[HSE12] TaSTe [F-43m]: unit cell volume = 1172 Å³, number of atoms in the cell = 48